DFT results

DFT-r2SCAN gives MoTa$_2$NbC$_4$ (space group Pmmm) a unit-cell volume of 87.67 Å³, a number of formula units Z of 1 and a volume per atom of 10.96 Å³.

DFT-PBEsol predicts that Li$_4$AsH (space group I4$_1$/a) has a unit cell volume (24 atoms) of 355.4 Å³.

DFT-HSE06 predicts that RhCu$_5$ (space group Cmmm) has a conventional cell volume (Z = 2) of 147.4 Å³.

r2SCAN+rVV10 predicts that C$_{14}$H$_{10}$ClN$_3$O$_4$ (space group P$\bar{1}$) has a volume of the unit cell of 630.4 Å³, a number of atoms in the cell of 64 and a volume per atom of 9.850 Å³.

DFT-r2SCAN gives Mg$_2$Rh$_4$Pt$_2$B (space group I4/mmm) a conventional cell volume (18 atoms) of 251.5 Å³ and a volume per atom of 13.97 Å³.

DFT-r2SCAN predicts that Li2MgPbSe4 (space group I-4) has a conventional cell volume of 424.1 Å³, a number of atoms in the cell of 16 and a volume per atom of 26.51 Å³.

r2SCAN+U gives K$_3$MoAsF$_5$ (space group P$\bar{1}$) a unit cell volume of 393.0 Å³ and a number of formula units Z of 2.

DFT-r2SCAN gives Y$_2$GaSbO$_7$ (space group Imma) a cell volume V of 528.9 Å³ and a number of formula units Z of 4.

DFT-HSE06 predicts that Mg3SSe2 (space group Immm) has a unit-cell volume of 233.2 Å³, a number of atoms in the cell of 12 and a volume per atom of 19.43 Å³.

CHGNet 0.3.0 (machine-learned potential) gives Rb$_2$AsAgCl$_6$ (space group Fm$\bar{3}$m) a volume of the conventional unit cell (40 atoms) of 1145 Å³.

DFT (LDA) predicts that GaB2NP2 (space group P3m1) has a unit cell volume (Z = 1) of 69.41 Å³.

vdW-DF predicts that MoBr4 (space group C2/m) has a volume of the unit cell of 611.9 Å³ and a number of atoms in the cell of 20.